DFT results

* tetragonal Fe-Co-Ni compound FeCoNi2 (P4/mmm, no. 123), +1% biaxial strain parallel to (001): MEAM (force field) lowest optical phonon at the zone centre (negative if imaginary) 193.2 cm⁻¹
* tetragonal copper zinc aluminum selenide (CuZn2AlSe4) (I-42m, no. 121): optB88-vdW calculated smallest direct gap 1.136 eV
* orthorhombic ordered Cs0.2K0.8I (Immm, no. 71): r2SCAN+rVV10 isochoric specific heat at 298 K 0.267 J/(g K)
* orthorhombic La4O4S3 (Amm2, no. 38): DFT (r2SCAN) bulk over shear modulus 2.25, longitudinal sound speed 5.03 km/s, transverse sound speed 2.65 km/s, mean sound speed 2.97 km/s, Debye temperature 325 K, minimum lattice thermal conductivity 0.78 W/(m K)
* trigonal cesium silver sulfide (Cs4Ag6S5) (P31m, no. 157): hybrid DFT (HSE06) calculated least direct gap 3.43 eV, calculated band gap with spin-orbit coupling 3.13 eV
* tetragonal Rb2TiBr4F2 (I4/mmm, no. 139): r2SCAN+rVV10 electron density of states mass 3.9 m_e, effective density of conduction states at 300 K 1.9e+20 per cm³, distance to the next conduction band 0.79 eV, hole mass 1.2 m_e, hole density of states mass 2.0 m_e, effective density of valence states at 300 K 6.9e+19 per cm³
* orthorhombic Ta-Mo-Ir compound Ta4Mo3Ir (Pmmm, no. 47): DFT (r2SCAN) elastic constant (C44) 149 GPa, elastic constant (C55) 82.3 GPa, elastic constant (C66) 95.0 GPa
* WPtAgAl (F-43m): DFT (PBEsol) (remark: without LO-TO splitting) highest zone-center phonon 261 cm-1
* LiPH2S2 (C2/m): r2SCAN+D4 formation energy -0.55 eV/atom
* tetragonal radium telluride (RaTe2) (I4/mcm, no. 140): r2SCAN+rVV10 field gradient Vzz (Ra) -1.98 ×10²¹ V/m², field gradient's asymmetry (Ra) 0.00, field gradient Vzz (Te) 78.3 ×10²¹ V/m², field gradient's asymmetry (Te) 0.03
* tetragonal calcium ruthenium boride (CaRu4B4) (P42/nmc, no. 137): DFT (r2SCAN) quadrupole coupling size (Ru) 108 MHz, highest NQR line (Ru) 32.5 MHz, field gradient Vzz (B) 0.56 ×10²¹ V/m², field gradient's asymmetry (B) 0.65, quadrupole coupling size (B) 0.545 MHz, highest NQR line (B) 0.291 MHz
* orthorhombic strontium hafnium telluride (Sr2HfTe4) (Pbam, no. 55): r2SCAN+rVV10 bulk modulus 39 GPa